First-principles data

When LiO₆RuSc₂ in P2₁/c is calculated with r²SCAN, the nearest-neighbour bond length d(Ru–O) is 1.93 angstrom, the nearest-neighbour bond length d(Li–O) is 1.96 angstrom and the nearest-neighbour bond length d(Sc–O) is 2.07 angstrom.
When CuPdRhZr in F4̄3m is calculated with r²SCAN, the D(E_F) is 0.44 per eV per atom.
We ran SOGGA on a Mn_Si center in Mg₂O₄Si in P3̄m1 (1-in-6 replacement) and found that its net spin magnetisation per cell is 2.999 μ_B and its maximum spin magnetic moment on a single atom is 2.526 μ_B.
When a v_S center in ordered Hg₀.₅Cd₀.₅S in Pmn2₁ (lattice site 2a (0 0.08 0.62), growth environment most favourable for its incorporation) is calculated with r2SCAN+rVV10 with HSE06 band edges (remark: further charges may be stable), the E_f(q = +2, E_F = E_VBM) is -0.25 eV and the E_f(q = 0, E_F = E_VBM) is 1.03 eV.
When CaMnN₃Ti in Imm2 is calculated with r²SCAN, the net spin moment is 0.0 μB per atom.
When a v_Mg center in ordered Mg₀.₇₅Zn₀.₂₅O in Pm3̄m is calculated with r2SCAN with HSE06 band edges (remark: further charges may be stable), the PL FWHM (300 K, electron capture, initial charge -1) is 0.73 eV.
We ran AM05+SOC on D022 VPd3 in I4/mmm and found that its D(E) averaged from about 0.2 eV below to about 0.2 eV above E_F is 0.871 states/eV per atom, its maximum spin magnetic moment on a single atom is 0.423 μ_B and its maximum absolute local orbital moment is 0.007 μ_B.
When PrGaTeO6 in P-31c is calculated with r2SCAN shifted to the HSE06 gap, the long-wavelength refractive index is 1.86, the high-frequency dielectric constant is 3.46, the refractive index at 589 nm is 1.89, the zero-frequency electronic birefringence Δn(0) is 0.011, the birefringence at 589 nm is 0.011 and the V_d is 48.
When Ag₂Al₂GeTa in I4/mmm is calculated with HISS+SOC, the volume per atom is 17 A^3/atom.
We ran r2SCAN+rVV10 on the Ni₃Sn₄(001)/Cu₂O(110) interface and found that its closest atomic contact across the interface is 2.04 angstrom.
When CrLaO₆Ta in P3̄1c is calculated with r2SCAN+U, the net spin moment is 0.2 μB per atom.
We ran r2SCAN+rVV10 on Ge₃H in R3̄m and found that its volume per atom is 19 A^3/atom.
We ran r²SCAN on AgS₂Yb in I4₁/amd and found that its net spin moment is 0.2 μB per atom.
When the AuZn(110)/YF₃(010) interface is calculated with r2SCAN+rVV10 (remark: this method failed a lab check: work of separation), the work of separation per unit area is 0.485 J/m^2.
When FePd₂ in I4/mmm is calculated with r²SCAN, the magnetic moment at the Fe site is 3.45 μ_B and the magnetic moment at the Pd site is 0.32 μ_B.
We ran r2SCAN+rVV10 on SiTe in Cmc2₁ (T = 600 K) and found that its ω at 50% κ_ph accumulation (100 nm grains) is 68 cm⁻¹ and its ω at 90% κ_ph accumulation (100 nm grains) is 255 cm⁻¹.
When n-type conduction in N₄Zr₃ in Pnma is calculated with r2SCAN+SOC, the thermoelectric power at 900 K and a carrier density of 1e+18 cm⁻³ is -722 uV/K, the thermoelectric power at 900 K and a carrier density of 1e+19 cm⁻³ is -527 uV/K, the thermoelectric power at 900 K and a carrier density of 1e+20 cm⁻³ is -328 uV/K and the thermoelectric power at 900 K and a carrier density of 1e+21 cm⁻³ is -124 uV/K.
When Li3Tl2 in R-3m is calculated with r²SCAN, the bare Drude plasma energy is 5.52 eV, the minimum unscreened plasma energy over polarizations is 4.50 eV, the lowest bulk plasmon energy is 10.41 eV, the plasmonic quality factor −ε_1/ε_2 at 633 nm is 0.05, the total solar absorptance of an opaque surface is 38 % and the daylight transmittance of a 10 nm film is 22 %.
We ran r2SCAN+rVV10 with HSE06 band edges on a F_Se center in ordered MgTe₀.₂₅Se₀.₇₅ in R3m (lattice site 3a (0 0 0.81), growth environment most favourable for its incorporation) and found that its E_f(q = +1, E_F = E_VBM) is 0.24 eV, its E_f(q = 0, E_F = E_VBM) is 2.08 eV and its E_f(q = -1, E_F = E_VBM) is 4.20 eV.
When AlBa₂NbO₆ in R3̄m is calculated with r²SCAN, the shear modulus μ is 70.5 GPa, the Young's modulus is 181 GPa, the ν is 0.28, the theoretical density is 6.06 g/cm3, the incompressibility K is 140 GPa and the universal anisotropy index A^U is 0.45.
We ran r2SCAN+rVV10 shifted to the HSE06 gap on La₂PaS₆Tl₂ in C2/m and found that its refractive index at 589 nm for light polarized nearly perpendicular to the ab plane is 2.40, its refractive index n_b at 589 nm is 2.69 and its real part of the refractive index at 589 nm with the electric field 3° off the a axis is 2.69.
We ran HSE on Al₃Cu₂RhZr₃ in P6̄2m and found that its C33 is 183.6 GPa, its C44 is 99.20 GPa, its ν_VRH is 0.284, its longitudinal sound speed in the polycrystalline material is 5.951 km/s, its transverse wave speed c_T in a polycrystalline solid is 3.267 km/s and its θ_D from the mean sound velocity is 423.1 K.
When AlCa₂Cu₄Si₃ in P4̄m2 is calculated with r²SCAN, the CIE L* is 74, the CIE 1976 a* coordinate is 1, the CIE b* is 8 and the C* is 8.
We ran r²SCAN on TiMn20Si7 in R-3 and found that its largest atomic magnetic moment is 3.09 μ_B, its net magnetization is 0.15 T and its absolute value of the spin polarization at E_F is 100 %.
We ran r²SCAN on C₄CoHgN₄S₄ in I4̄ and found that its Pugh's ratio B/G is 2.04, its compressional wave velocity is 2.26 km/s, its shear sound velocity is 1.23 km/s, its v_m is 1.37 km/s, its Debye temperature θ_D is 150 K and its lower limit of lattice thermal conductivity is 0.35 W/(m K).
When CoMg₆NiO₈ in P4/mmm is calculated with r²SCAN, the AFM ordering temperature (T_N) is 151 K, the mean-field ordering temperature is 442 K and the Curie–Weiss θ is -301 K.
When Ca₂InRh₃ in R3̄m is calculated with r²SCAN, the B_0 is 110 GPa.
We ran r2SCAN+rVV10 on amorphous Si₀.₆₂Al₀.₂₇Ca₀.₁₁O₀.₉₃₃N₀.₅₄₈ (remark: a learned potential made the glass) and found that its mass per unit volume is 2.87 g/cm3.
When AuCuSn in I4/mmm is calculated with r²SCAN, the elastic stiffness constant C11 is 138 GPa, the elastic stiffness constant C12 is 73.4 GPa, the elastic stiffness constant C13 is 88.5 GPa, the elastic stiffness constant C33 is 176 GPa, the elastic stiffness constant C44 is 35.7 GPa and the elastic stiffness constant C66 is 33.0 GPa.
We ran r2SCAN+rVV10 on C₅H₆AgNO₃ in P2₁/c and found that its vertical distance between the top and bottom atoms of a layer is 8.04 angstrom, its interlayer distance in the bulk crystal is 6.44 angstrom and its closest interlayer contact distance is 2.40 angstrom.
When Pt₆ScY in P4/mmm is calculated with r²SCAN (remark: metallic, and in good metals electrons carry most of the heat), the Pugh's ratio B/G is 2.40, the compressional wave velocity is 4.35 km/s, the shear sound velocity is 2.25 km/s, the v_m is 2.52 km/s, the Debye temperature θ_D is 295 K and the lower limit of lattice thermal conductivity is 0.76 W/(m K).
When FH₅Na₆ in C2/m is calculated with r²SCAN, the B_0 is 28 GPa.